HgTaS2 (space group P6_3/mmc, no. 194), wavelength: 633, thickness: 10 | DFT (r2SCAN) | smallest principal plasma frequency ħω_p 0.83 eV | principal plasma energy ratio ħω_p,mid/ħω_p,max 1 | width of the transparency window above the lowest plasmon 0.63 eV | spectral reflectance at 633 nm 34 % | plasmonic quality factor −ε1/ε2 at 633 nm 0.00 | L* colour parameter 66
Zr3TiN4 (space group R-3m, no. 166) | DFT (r2SCAN) | smallest principal plasma frequency ħω_p 6.99 eV | principal plasma energy ratio ħω_p,mid/ħω_p,max 0.97 | planar-surface αs 15 % | visible light transmittance of a film 200 nm thick 0.00 % | plasmonic quality factor −ε1/ε2 at 555 nm 4.34 | spectral reflectance at 555 nm 87 %
NH4Ga4F12 (space group P3m1, no. 156), wavelength: 633, thickness: 10 | DFT (r2SCAN) | smallest principal plasma frequency ħω_p 1.99 eV | principal plasma energy ratio ħω_p,mid/ħω_p,max 0.77 | width of the transparency window above the lowest plasmon 7.03 eV | spectral reflectance at 633 nm 43 % | plasmonic quality factor −ε1/ε2 at 633 nm 0.44 | L* colour parameter 36
Sc3S4 (space group I4/mmm) | DFT (r2SCAN) | smallest principal plasma frequency ħω_p 3.15 eV | principal plasma energy ratio ħω_p,mid/ħω_p,max 1 | planar-surface αs 66 % | plasmonic quality factor −ε1/ε2 at 1064 nm 1.58 | spectral reflectance at 1064 nm 51 % | polarization-dependent reflectance difference (1064 nm) 71 points
Na3PdC2 (space group R-3m, no. 166) | DFT (r2SCAN) | smallest principal plasma frequency ħω_p 2.18 eV | principal plasma energy ratio ħω_p,mid/ħω_p,max 0.48 | planar-surface αs 61 % | visible light transmittance of a film 10 nm thick 70 % | plasmonic quality factor −ε1/ε2 at 633 nm 0.00 | spectral reflectance at 633 nm 12 %